Simulation summary

Formula, Symmetry, Method, Result
ScZrAu6 intermetallic, "P4/mmm, no. 123", r2SCAN+SOC, unit-cell volume (Z = 1) 147.1 Å³
iron arsenide Fe3As, "Cmcm, no. 63", r2SCAN meta-GGA, unit-cell volume (Z = 4) 207.7 Å³; volume per atom 12.98 Å³
fluorite-type SnO2, Fm-3m, optB88-vdW+U, unit-cell volume (12 atoms) 135.3 Å³
SnSi3Ge2N8, Pm, DFT (PBEsol), unit-cell volume (14 atoms) 167.5 Å³